crystal & symmetry & functional & result \\
\hline
orthorhombic Rb₂PdBr₂Cl₂ & Pmm2 & r2SCAN+rVV10 & number of electrons in occupied 4p states per Rb atom 6.0; centre of gravity of the occupied Rb 4p states with respect to the top of the valence band -9.34 eV; number of electrons in occupied 4d states per Pd atom 8.8; centre of gravity of the occupied Pd 4d states with respect to the top of the valence band -1.42 eV; number of electrons in occupied 4p states per Br atom 5.5; centre of gravity of the occupied Br 4p states with respect to the top of the valence band -1.71 eV \\
tetragonal Ba₄ZnIn₃ & P4/mmm & DFT (r2SCAN) & number of electrons in occupied 5p states per Ba atom 6.0; DOS-weighted average of E − E_F over occupied Ba 5p states -14.07 eV; number of electrons in occupied 3d states per Zn atom 10; DOS-weighted average of E − E_F over occupied Zn 3d states -7.24 eV; number of electrons in occupied 5s states per In atom 1.7; DOS-weighted average of E − E_F over occupied In 5s states -4.99 eV \\
Ba2Cu(BO3)2 & C2/m & r2SCAN+U & number of electrons in occupied 5p states per Ba atom 5.9; centre of gravity of the occupied Ba 5p states with respect to the top of the valence band -10.72 eV; number of electrons in occupied 3d states per Cu atom 9.2; centre of gravity of the occupied Cu 3d states with respect to the top of the valence band -3.65 eV; number of electrons in occupied 2p states per B atom 1.0; centre of gravity of the occupied B 2p states with respect to the top of the valence band -4.31 eV \\
monoclinic RbTl₃U₂Te₆ & C2/m & r2SCAN+rVV10 & number of electrons in occupied 4p states per Rb atom 6.0; centre of gravity of the occupied Rb 4p states with respect to the top of the valence band -10.96 eV; number of electrons in occupied 6s states per Tl atom 1.9; centre of gravity of the occupied Tl 6s states with respect to the top of the valence band -4.86 eV; number of electrons in occupied 6p states per Tl atom 1.1; number of electrons in occupied 6d states per U atom 2.4 \\
monoclinic ordered Rb₀.₅K₁.₅CuP & Pm & r2SCAN+rVV10 & number of electrons in occupied 3p states per P atom 4.7; centre of gravity of the occupied P 3p states with respect to the top of the valence band -1.69 eV \\
rhombohedral AgSn₂Te₄ & R-3m & r2SCAN+rVV10 & number of electrons in occupied 4d states per Ag atom 9.8; DOS-weighted average of E − E_F over occupied Ag 4d states -4.41 eV; number of electrons in occupied 5s states per Sn atom 1.6; DOS-weighted average of E − E_F over occupied Sn 5s states -7.09 eV; number of electrons in occupied 5p states per Sn atom 2.2; number of electrons in occupied 5s states per Te atom 1.8 \\
monoclinic Rb₂Pb₂Te₃ & C2/c & r2SCAN+rVV10 & number of electrons in occupied 4p states per Rb atom 6.0; centre of gravity of the occupied Rb 4p states with respect to the top of the valence band -11.72 eV; number of electrons in occupied 6s states per Pb atom 1.9; centre of gravity of the occupied Pb 6s states with respect to the top of the valence band -7.89 eV; number of electrons in occupied 6p states per Pb atom 1.9; number of electrons in occupied 5s states per Te atom 1.8 \\
V4Cr3Pt & P4/mmm & DFT (r2SCAN) & number of electrons in occupied 3d states per V atom 3.9; DOS-weighted average of E − E_F over occupied V 3d states -1.90 eV; number of electrons in occupied 3d states per Cr atom 5.2; DOS-weighted average of E − E_F over occupied Cr 3d states -1.91 eV; number of electrons in occupied 5d states per Pt atom 8.8; DOS-weighted average of E − E_F over occupied Pt 5d states -5.01 eV \\
Nb6O13 & C2/m & DFT (r2SCAN) & number of electrons in occupied 4d states per Nb atom 2.7; DOS-weighted average of E − E_F over occupied Nb 4d states -5.95 eV; number of electrons in occupied 2p states per O atom 4.8; DOS-weighted average of E − E_F over occupied O 2p states -5.90 eV \\
triclinic Na₂Ni(C₅O₅)₂·6H₂O & P-1 & r2SCAN+U+rVV10 & number of electrons in occupied 2p states per O atom 4.8; centre of gravity of the occupied O 2p states with respect to the top of the valence band -4.43 eV \\
orthorhombic CsRb₂CdF₅ & Immm & DFT (r2SCAN) & number of electrons in occupied 2p states per F atom 5.8; centre of gravity of the occupied F 2p states with respect to the top of the valence band -1.33 eV \\
La4NiSn8 & Pmm2 & DFT (r2SCAN) & number of electrons in occupied 5d states per La atom 2.2; DOS-weighted average of E − E_F over occupied La 5d states -1.91 eV; number of electrons in occupied 4f states per La atom 0.1; DOS-weighted average of E − E_F over occupied La 4f states -1.31 eV; number of electrons in occupied 3d states per Ni atom 8.9; DOS-weighted average of E − E_F over occupied Ni 3d states -1.91 eV \\
orthorhombic CaPtSn₂ & Cmcm & DFT (r2SCAN) & number of electrons in occupied 5d states per Pt atom 9.1; DOS-weighted average of E − E_F over occupied Pt 5d states -3.84 eV; number of electrons in occupied 5s states per Sn atom 1.6; DOS-weighted average of E − E_F over occupied Sn 5s states -7.65 eV; number of electrons in occupied 5p states per Sn atom 3.0; DOS-weighted average of E − E_F over occupied Sn 5p states -3.39 eV \\
monoclinic Pr₂Te₄O₁₁ & C2/c & DFT (r2SCAN) & number of electrons in occupied 2p states per O atom 5.0; centre of gravity of the occupied O 2p states with respect to the top of the valence band -2.43 eV \\
monoclinic Ba₆Ag₂AuO & P2₁/c & DFT (r2SCAN) & number of electrons in occupied 2p states per O atom 5.4; DOS-weighted average of E − E_F over occupied O 2p states -3.71 eV \\
orthorhombic Ba₄Ag₃Au & Pmm2 & DFT (r2SCAN) & number of electrons in occupied 5p states per Ba atom 6.0; DOS-weighted average of E − E_F over occupied Ba 5p states -14.44 eV; number of electrons in occupied 4d states per Ag atom 9.9; DOS-weighted average of E − E_F over occupied Ag 4d states -4.99 eV; number of electrons in occupied 5d states per Au atom 9.8; DOS-weighted average of E − E_F over occupied Au 5d states -4.54 eV \\
tetragonal ordered Sr₀.₅Ca₀.₅Sn & P4/mmm & DFT (r2SCAN) & number of electrons in occupied 5s states per Sn atom 1.7; DOS-weighted average of E − E_F over occupied Sn 5s states -7.09 eV; number of electrons in occupied 5p states per Sn atom 3.5; DOS-weighted average of E − E_F over occupied Sn 5p states -1.88 eV \\
RbYP2O7 & P21/c & DFT (r2SCAN) & number of electrons in occupied 2p states per O atom 5.0; centre of gravity of the occupied O 2p states with respect to the top of the valence band -2.51 eV \\
orthorhombic TaRuB & Pbam & DFT (r2SCAN) & number of electrons in occupied 5d states per Ta atom 3.8; DOS-weighted average of E − E_F over occupied Ta 5d states -3.84 eV; number of electrons in occupied 4d states per Ru atom 7.2; DOS-weighted average of E − E_F over occupied Ru 4d states -3.66 eV; number of electrons in occupied 2p states per B atom 2.5; DOS-weighted average of E − E_F over occupied B 2p states -5.01 eV \\
NiMn2O6 & P-31m & r2SCAN+U & number of electrons in occupied 3d states per Ni atom 8.1; DOS-weighted average of E − E_F over occupied Ni 3d states -2.95 eV; number of electrons in occupied 3d states per Mn atom 4.7; DOS-weighted average of E − E_F over occupied Mn 3d states -4.45 eV; number of electrons in occupied 2p states per O atom 4.8; DOS-weighted average of E − E_F over occupied O 2p states -3.50 eV \\
tetragonal ordered La₄Ge₂.₅Si₀.₅ & I-4 & DFT (r2SCAN) & number of electrons in occupied 5d states per La atom 2.0; DOS-weighted average of E − E_F over occupied La 5d states -1.87 eV; number of electrons in occupied 4f states per La atom 0.1; DOS-weighted average of E − E_F over occupied La 4f states -1.14 eV; number of electrons in occupied 4s states per Ge atom 1.4; DOS-weighted average of E − E_F over occupied Ge 4s states -7.63 eV \\
Cu3GeSeS3 & Cm & DFT (r2SCAN) & number of electrons in occupied 3d states per Cu atom 9.7; DOS-weighted average of E − E_F over occupied Cu 3d states -2.21 eV; number of electrons in occupied 4s states per Ge atom 1.3; DOS-weighted average of E − E_F over occupied Ge 4s states -10.29 eV; number of electrons in occupied 4p states per Ge atom 2.2; number of electrons in occupied 4p states per Se atom 4.6 \\
monoclinic KAgHgBr₄ & P2₁/m & r2SCAN+rVV10 & number of electrons in occupied 3p states per K atom 6.0; centre of gravity of the occupied K 3p states with respect to the top of the valence band -12.65 eV; number of electrons in occupied 4d states per Ag atom 9.9; centre of gravity of the occupied Ag 4d states with respect to the top of the valence band -2.00 eV; number of electrons in occupied 5d states per Hg atom 10; centre of gravity of the occupied Hg 5d states with respect to the top of the valence band -6.06 eV \\
tetragonal Hf₂PdAl₂ & P4/mbm & DFT (r2SCAN) & number of electrons in occupied 5d states per Hf atom 3.0; DOS-weighted average of E − E_F over occupied Hf 5d states -1.91 eV; number of electrons in occupied 4d states per Pd atom 9.2; DOS-weighted average of E − E_F over occupied Pd 4d states -3.67 eV; number of electrons in occupied 3p states per Al atom 2.3; DOS-weighted average of E − E_F over occupied Al 3p states -2.89 eV \\